Compound, Space group, Functional, Result
Cs3MgCl5, "I4/mcm, tetragonal", r²SCAN, conventional cell volume (36 atoms) 1273 Å³
InB3N4, "Cm, monoclinic", SevenNet-l3i5 (machine-learned potential), conventional cell volume (Z = 2) 145.5 Å³